Calculated properties

[DFT-r2SCAN] NpEuO4 (#15): distance to the convex hull = 0.0 meV/atom, cohesive energy per atom = 6.37 eV atom⁻¹, D_calc = 9.31 g cm⁻³, heat of formation with spin-orbit effects included = -3.416 eV atom⁻¹
[DFT-r2SCAN] Al2Au2Sm (#129): plasma frequency = 5.37 eV, r.m.s. Fermi speed = 7.11 ×10⁵ m/s, ρ·λ = 12.8 ×10⁻¹⁶ Ω m², lowest free-carrier plasma energy = 4.40 eV, maximum Drude plasma frequency = 5.80 eV, ρλ along the most favorable axis = 11.0 ×10⁻¹⁶ Ω m²
[r2SCAN with HSE06 band edges] ceria (CeO2) (Fm-3m), Ce vacancy, in the growth that favours it most: charge-state -3 formation energy (EF at the VB maximum) = 12.10 eV, charge-state -4 formation energy (EF at the VB maximum) = 13.18 eV
[r2SCAN + spin-orbit coupling] AlCo3Zr2 (#194): spin magnetization = 0.15 T
[rVV10] PtZrHfTe6 (#8): volume per atom = 30.4 Å3/atom
[DFT-PBEsol] Cr3NiN (P-4m2): C33 = 499.0 GPa, C44 = 65.59 GPa, maximum zone-centre phonon frequency ω_max of the modelled cell = 779.7 1/cm, VRH Poisson's ratio = 0.327, polycrystalline longitudinal elastic wave velocity vl = 7.652 km/s, vt (polycrystal) = 3.877 km/s
[DFT-HSE06] Cu2LuMg (#38): density of states within about 0.2 eV of the Fermi energy = 0.476 states/eV per atom, average electron speed at the Fermi level = 5.983 10⁵ m/s, E − E(Fm-3m) = 27.41 meV/atom
[DFT-r2SCAN] AgBi2RuO8 (Cmmm), at 600 K (remark: metallic, and in good metals electrons carry most of the heat; the lattice part leaves out scattering by electrons, so may be too high): lattice thermal conductivity κL in the a direction = 4.3 W/(m·K), lattice thermal conductivity along [010] = 3.1 W/(m·K), phonon thermal conductivity parallel to c = 3.5 W/(m·K)
[DFT-r2SCAN] Au4ZnGe (Fddd), (100) surface, 9.4 Å film (remark: doubtful): density of states within about 0.2 eV of the Fermi energy = 0.275 states/eV per atom
[DFT-r2SCAN] Mg4Cu20CdZn15 (R-3m), (11-20) surface: γ_surf = 1.20 J m-2
[DFT-r2SCAN] EuHCl (#129), temp. 300 K: median phonon MFP for thermal transport = 17 nm, median group velocity of heat-carrying phonons = 1.9 km/s, median heat-carrier lifetime = 9.6 ps
[DFT-r2SCAN] Pt2PdGe (Fmmm): electric field gradient Vzz at Pd = -7.43 ×10²¹ V/m², asymmetry parameter η of the Pd EFG tensor = 0.87, magnitude of CQ(Pd) = 119 MHz, highest pure quadrupole resonance frequency of palladium = 32.1 MHz, electric field gradient Vzz at Ge = -6.23 ×10²¹ V/m², asymmetry parameter η of the Ge EFG tensor = 0.20
[DFT-HSE06] Ca2Pt3Cu (R-3m), neutral Cu vacancy, 24-atom cell: density of states within about 0.4 eV of the Fermi energy = 0.399 states/eV per atom
[DFT-r2SCAN] GeIrTe (P21/c), at 600 K: phononic part of the thermal conductivity = 9.1 W/(m·K), isotopically pure κph = 9.3 W/(m·K), phonon thermal conductivity for a grain size of 100 nm = 5.8 W/(m·K), phonon thermal diffusivity = 4.6 mm²/s, constant-volume volumetric heat capacity ρc_v = 2.01 MJ/(m³ K), heat-capacity-weighted anharmonic linewidth (% of frequency) = 0.68
[DFT-r2SCAN] InNi4Y2Si3 (#115): reflectivity for light of wavelength 450 nm = 43 %, reflectivity for light of wavelength 550 nm = 45 %, reflectivity for light of wavelength 633 nm = 49 %, reflectivity for light of wavelength 650 nm = 48 %
[r2SCAN+rVV10] BiGaIn2 (#123): In 5s partial density of states at the Fermi level per eV per In atom = 0.13, In 5p partial density of states at the Fermi level per eV per In atom = 0.25, Ga 4s partial density of states at the Fermi level per eV per Ga atom = 0.088, Ga 4p partial density of states at the Fermi level per eV per Ga atom = 0.35, Bi 6s partial density of states at the Fermi level per eV per Bi atom = 0.034, Bi 6p partial density of states at the Fermi level per eV per Bi atom = 0.43
[DFT-r2SCAN] L12 PdNi3(110), a half layer of Ni termination above NiPd: vertical relaxation of surface nickel (negative towards the centre of the slab) = -0.21 Å
[DFT (LDA)] SnCrCuSe4 (#74) (remark: doubtful: it includes the strain energy of another functional's geometry): formation energy = -0.32 eV atom⁻¹
[r2SCAN+rVV10] Bi4Au3La3(110) (#220), 2 Bi termination above LaAu, from the bulk band edges: surface IP = 4.78 eV
[DFT-r2SCAN] Na2Ga2O2SeS (Pm): dNN(Ga–O) = 1.83 Å, dNN(Ga–S) = 2.31 Å, dNN(Na–O) = 2.34 Å, dNN(Ga–Se) = 2.40 Å
[r2SCAN+rVV10] Ca2NdRuO6 (Pc): D_calc = 5.43 g cm⁻³, formation energy with respect to competing phases = -17 meV/atom
[DFT-HSE06] AlLa3O6 (#148): formation energy = -3.33 eV atom⁻¹
[r2SCAN+U+rVV10] NaCdMnCl5 (C2/c): Cd 4d orbital occupancy per atom = 10, Cd 4d-band center vs. VBM (occupied states) = -6.74 eV, Mn 3d orbital occupancy per atom = 5.2, Mn 3d-band center vs. VBM (occupied states) = -2.29 eV, Cl 3p orbital occupancy per atom = 5.7, Cl 3p-band center vs. VBM (occupied states) = -1.77 eV
[DFT-r2SCAN] Ru7Zr4As6 (#229): formation energy = -0.78 eV atom⁻¹
[r2SCAN+U] Mn2Mg3O8 (#64): Mg-projected mean phonon frequency = 313 1/cm, Mn-projected mean phonon frequency = 365 1/cm, O-projected mean phonon frequency = 451 1/cm
[Hartree-Fock] ZrAg3NaSe3S (#160): volume per atom = 34.3 Å3/atom
[DFT-r2SCAN] YTb4N3 (#194): highest zone-centre vibrational wavenumber excluding the longitudinal-optical (LO) shift = 499 1/cm, min. optical phonon freq. = 18 1/cm, Y vibrational wavenumber (in phase with its own images) = 66 1/cm
[DFT-r2SCAN] tetragonal rutile SnO2, H_i–V_Sn center (remark: v_Sn–H_i can rearrange into a lower defect): (2-/3-) defect level above the top of the valence band = 1.29 eV
[DFT-r2SCAN] Ga6CoSr2 (#12): stiffness coefficient c44 = 37.6 GPa, stiffness coefficient c55 = 29.1 GPa, stiffness coefficient c66 = 25.8 GPa, stiffness coefficient c15 = -7.1 GPa, stiffness coefficient c25 = 14.7 GPa, stiffness coefficient c35 = -19.4 GPa
[DFT-r2SCAN] hcp Mg (P63/mmc), (10-10) surface, ending in Mg over Mg: γ_surf = 0.70 J m-2 [measured: Mg (P63/mmc): mean surface energy 0.79 J/m²]
[DFT-r2SCAN] Ni3Y7 (#186): mean atoms-in-molecules (AIM) basin volume for Y = 22.6 Å³, mean atoms-in-molecules (AIM) basin volume for Ni = 31.9 Å³
[PBEsol on HSE06 bands + spin-orbit coupling] InGaN2 (I-42d), +1% biaxial strain in the (001) plane: direction-averaged μe at room temperature = 2338 cm2/V·s, mean electron mobility in the plane of strain at room temperature = 2380 cm2/V·s, mobility of electrons along the normal to the strained plane at room temperature = 2255 cm2/V·s, μh (300 K, directional average) = 110.2 cm2/V·s, mean mobility of holes parallel to the strained plane at room temperature = 85.05 cm2/V·s, μp normal to the strained plane at room temperature = 160.6 cm2/V·s